First-principles data

r²SCAN+U+rVV10 gives C4H14N2O10Te2V2 in P-1 a number of electrons in occupied 2p states per C atom of 3.0, a carbon 2p band centre (filled states only, valence band top at zero) of -4.42 eV, a number of electrons in occupied 2p states per O atom of 4.9, an oxygen 2p band centre (filled states only, valence band top at zero) of -2.38 eV, a number of electrons in occupied 5s states per Te atom of 1.4 and a tellurium 5s band centre (filled states only, valence band top at zero) of -8.00 eV.
r2SCAN predicts that Ti2MnPtC in #123 has a number of electrons in occupied 2p states per C atom of 3.5 and an EF-referenced center of mass of the occupied C 2p partial DOS of -4.26 eV.
r2SCAN gives ScPdSn in #190 a number of electrons in occupied 5p states per Sn atom of 3.0 and an EF-referenced center of mass of the occupied Sn 5p partial DOS of -3.19 eV.
r²SCAN+U predicts that PbNiCr2O8 in #164 has a number of electrons in occupied 3d states per Cr atom of 3.9, a chromium 3d band centre (filled states only, valence band top at zero) of -3.69 eV, a number of electrons in occupied 2p states per O atom of 4.7 and an oxygen 2p band centre (filled states only, valence band top at zero) of -2.29 eV.
r2SCAN predicts that Rb3K2ReO6 in #12 has a number of electrons in occupied 2p states per O atom of 5.0 and an oxygen 2p band centre (filled states only, valence band top at zero) of -1.57 eV.
r2SCAN gives HfZrMnIr in #216 a number of electrons in occupied 5d states per Ir atom of 7.9 and an EF-referenced center of mass of the occupied Ir 5d partial DOS of -4.00 eV.
r²SCAN+U predicts that Ca2AgPuO6 in #12 has a number of electrons in occupied 2p states per O atom of 4.8 and an oxygen 2p band centre (filled states only, valence band top at zero) of -3.37 eV.
r2SCAN gives TbRh4B4 in #137 a number of electrons in occupied 5d states per Tb atom of 2.0, an EF-referenced center of mass of the occupied Tb 5d partial DOS of -3.60 eV, a number of electrons in occupied 4d states per Rh atom of 8.1, an EF-referenced center of mass of the occupied Rh 4d partial DOS of -3.57 eV, a number of electrons in occupied 2p states per B atom of 2.4 and an EF-referenced center of mass of the occupied B 2p partial DOS of -4.74 eV.
r2SCAN predicts that MnPtRhO6 in #163 has a number of electrons in occupied 2p states per O atom of 4.8 and an EF-referenced center of mass of the occupied O 2p partial DOS of -4.34 eV.
r²SCAN+U+rVV10 predicts that Li2Co(CO3)2·4H2O in #15 has a number of electrons in occupied 3d states per Co atom of 7.2, a cobalt 3d band centre (filled states only, valence band top at zero) of -2.16 eV, a number of electrons in occupied 1s states per H atom of 0.4, a hydrogen 1s band centre (filled states only, valence band top at zero) of -7.42 eV, a number of electrons in occupied 2p states per C atom of 1.4 and a carbon 2p band centre (filled states only, valence band top at zero) of -6.33 eV.
r²SCAN+rVV10 gives BaZnSn2S6 in #15 a number of electrons in occupied 5p states per Ba atom of 6.0, a barium 5p band centre (filled states only, valence band top at zero) of -12.19 eV, a number of electrons in occupied 3d states per Zn atom of 10, a zinc 3d band centre (filled states only, valence band top at zero) of -6.07 eV, a number of electrons in occupied 5s states per Sn atom of 1.2 and a tin 5s band centre (filled states only, valence band top at zero) of -8.19 eV.
r²SCAN+rVV10 predicts that C13H16AuCl3N2 in #2 has a number of electrons in occupied 2p states per N atom of 3.2, a nitrogen 2p band centre (filled states only, valence band top at zero) of -6.20 eV, a number of electrons in occupied 1s states per H atom of 0.7, a hydrogen 1s band centre (filled states only, valence band top at zero) of -5.45 eV, a number of electrons in occupied 5d states per Au atom of 9.5 and a gold 5d band centre (filled states only, valence band top at zero) of -1.86 eV.
r2SCAN predicts that La5YIn3 in #193 has a number of electrons in occupied 5s states per In atom of 1.2, an EF-referenced center of mass of the occupied In 5s partial DOS of -5.30 eV, a number of electrons in occupied 5p states per In atom of 2.2 and an EF-referenced center of mass of the occupied In 5p partial DOS of -1.34 eV.
r²SCAN+U predicts that InPuF6 in Fm-3m has a number of electrons in occupied 5s states per In atom of 0.4, an indium 5s band centre (filled states only, valence band top at zero) of -8.03 eV, a number of electrons in occupied 5p states per In atom of 0.5, an indium 5p band centre (filled states only, valence band top at zero) of -6.40 eV, a number of electrons in occupied 6d states per Pu atom of 0.8 and a plutonium 6d band centre (filled states only, valence band top at zero) of -5.58 eV.
r²SCAN+rVV10 gives C15H12N2O4S in P-1 a number of electrons in occupied 2p states per N atom of 3.5, a nitrogen 2p band centre (filled states only, valence band top at zero) of -5.50 eV, a number of electrons in occupied 3p states per S atom of 3.7 and a sulfur 3p band centre (filled states only, valence band top at zero) of -4.37 eV.
r²SCAN+rVV10 predicts that KNa2TaS4 in #31 has a number of electrons in occupied 3p states per K atom of 6.0, a potassium 3p band centre (filled states only, valence band top at zero) of -12.68 eV, a number of electrons in occupied 5d states per Ta atom of 3.6, a number of electrons in occupied 3p states per S atom of 4.9 and a sulfur 3p band centre (filled states only, valence band top at zero) of -1.51 eV.
r2SCAN gives LaTiB4 in P6/mmm a number of electrons in occupied 5d states per La atom of 2.2, an EF-referenced center of mass of the occupied La 5d partial DOS of -2.71 eV, a number of electrons in occupied 4f states per La atom of 0.3, an EF-referenced center of mass of the occupied La 4f partial DOS of -1.43 eV, a number of electrons in occupied 3d states per Ti atom of 2.7 and an EF-referenced center of mass of the occupied Ti 3d partial DOS of -2.88 eV.
r²SCAN+rVV10 predicts that AgAuTe in C2/m has a number of electrons in occupied 4d states per Ag atom of 9.9, an EF-referenced center of mass of the occupied Ag 4d partial DOS of -4.30 eV, a number of electrons in occupied 5d states per Au atom of 9.7, an EF-referenced center of mass of the occupied Au 5d partial DOS of -4.10 eV, a number of electrons in occupied 5s states per Te atom of 1.9 and an EF-referenced center of mass of the occupied Te 5s partial DOS of -11.43 eV.
r²SCAN+U+rVV10 gives CsSnVBr6 in P312 a number of electrons in occupied 5p states per Cs atom of 6.0, a cesium 5p band centre (filled states only, valence band top at zero) of -8.02 eV, a number of electrons in occupied 5s states per Sn atom of 1.7, a tin 5s band centre (filled states only, valence band top at zero) of -5.71 eV, a number of electrons in occupied 5p states per Sn atom of 1.6 and a number of electrons in occupied 3d states per V atom of 3.6.
r2SCAN predicts that Cu2ZrTeSeS in #12 has a number of electrons in occupied 5p states per Te atom of 4.5, an EF-referenced center of mass of the occupied Te 5p partial DOS of -3.06 eV, a number of electrons in occupied 4p states per Se atom of 4.6, an EF-referenced center of mass of the occupied Se 4p partial DOS of -3.72 eV, a number of electrons in occupied 3p states per S atom of 4.8 and an EF-referenced center of mass of the occupied S 3p partial DOS of -4.51 eV.
r2SCAN gives NaYTe4O10 in #133 a number of electrons in occupied 2p states per O atom of 5.0 and an oxygen 2p band centre (filled states only, valence band top at zero) of -2.25 eV.
r²SCAN+rVV10 gives MgZrSb2 in #44 a number of electrons in occupied 4d states per Zr atom of 2.9, an EF-referenced center of mass of the occupied Zr 4d partial DOS of -2.37 eV, a number of electrons in occupied 5s states per Sb atom of 1.7, an EF-referenced center of mass of the occupied Sb 5s partial DOS of -9.35 eV, a number of electrons in occupied 5p states per Sb atom of 4.1 and an EF-referenced center of mass of the occupied Sb 5p partial DOS of -2.53 eV.
r²SCAN+rVV10 predicts that CsRu(NH3)6(ClO4)2Cl2 in #148 has a number of electrons in occupied 5p states per Cs atom of 6.0, a cesium 5p band centre (filled states only, valence band top at zero) of -6.88 eV, a number of electrons in occupied 4d states per Ru atom of 6.4, a ruthenium 4d band centre (filled states only, valence band top at zero) of -1.72 eV, a number of electrons in occupied 2p states per O atom of 4.7 and an oxygen 2p band centre (filled states only, valence band top at zero) of -4.37 eV.
r2SCAN gives V2WIr3 in P4/mmm a number of electrons in occupied 3d states per V atom of 3.8, an EF-referenced center of mass of the occupied V 3d partial DOS of -2.08 eV, a number of electrons in occupied 5d states per W atom of 4.9, an EF-referenced center of mass of the occupied W 5d partial DOS of -3.37 eV, a number of electrons in occupied 5d states per Ir atom of 7.9 and an EF-referenced center of mass of the occupied Ir 5d partial DOS of -3.59 eV.
r2SCAN predicts that EuRh2As2 in #139 has a number of electrons in occupied 5d states per Eu atom of 1.7, a number of electrons in occupied 4f states per Eu atom of 6.8, an EF-referenced center of mass of the occupied Eu 4f partial DOS of -0.59 eV, a number of electrons in occupied 4d states per Rh atom of 8.2, an EF-referenced center of mass of the occupied Rh 4d partial DOS of -3.37 eV and a number of electrons in occupied 4s states per As atom of 1.5.
r2SCAN predicts that La6RhIn2 in #189 has a number of electrons in occupied 5s states per In atom of 1.2, an EF-referenced center of mass of the occupied In 5s partial DOS of -5.21 eV, a number of electrons in occupied 5p states per In atom of 2.1 and an EF-referenced center of mass of the occupied In 5p partial DOS of -1.19 eV.
r²SCAN+U predicts that In2PuCl6 in #14 has a number of electrons in occupied 3p states per Cl atom of 5.3 and a chlorine 3p band centre (filled states only, valence band top at zero) of -2.39 eV.
r²SCAN+rVV10 gives K3BiSc2Se6 in #12 a number of electrons in occupied 3p states per K atom of 6.0, a potassium 3p band centre (filled states only, valence band top at zero) of -13.42 eV, a number of electrons in occupied 6s states per Bi atom of 2.0, a bismuth 6s band centre (filled states only, valence band top at zero) of -9.78 eV, a number of electrons in occupied 6p states per Bi atom of 2.2 and a number of electrons in occupied 3d states per Sc atom of 1.6.
r²SCAN+U predicts that CsPuVI6 in P312 has a number of electrons in occupied 5p states per Cs atom of 6.0, a cesium 5p band centre (filled states only, valence band top at zero) of -8.15 eV, a number of electrons in occupied 6d states per Pu atom of 2.0, a number of electrons in occupied 5f states per Pu atom of 5.3, a plutonium 5f band centre (filled states only, valence band top at zero) of -1.12 eV and a number of electrons in occupied 3d states per V atom of 3.7.
r2SCAN gives AcAg4Cd2 in #139 a number of electrons in occupied 6d states per Ac atom of 2.8, an EF-referenced center of mass of the occupied Ac 6d partial DOS of -2.46 eV, a number of electrons in occupied 5f states per Ac atom of 0.5, an EF-referenced center of mass of the occupied Ac 5f partial DOS of -2.81 eV, a number of electrons in occupied 4d states per Ag atom of 9.8 and an EF-referenced center of mass of the occupied Ag 4d partial DOS of -5.07 eV.
r2SCAN gives Sc6C2O in #12 a number of electrons in occupied 3d states per Sc atom of 1.7, an EF-referenced center of mass of the occupied Sc 3d partial DOS of -1.95 eV, a number of electrons in occupied 2p states per C atom of 3.5, an EF-referenced center of mass of the occupied C 2p partial DOS of -2.66 eV, a number of electrons in occupied 2p states per O atom of 5.0 and an EF-referenced center of mass of the occupied O 2p partial DOS of -6.42 eV.
r2SCAN predicts that Ca8Ga2Si in C2/m has a number of electrons in occupied 4s states per Ga atom of 1.6, an EF-referenced center of mass of the occupied Ga 4s partial DOS of -5.96 eV, a number of electrons in occupied 4p states per Ga atom of 3.8, an EF-referenced center of mass of the occupied Ga 4p partial DOS of -1.29 eV, a number of electrons in occupied 3p states per Si atom of 4.3 and an EF-referenced center of mass of the occupied Si 3p partial DOS of -1.92 eV.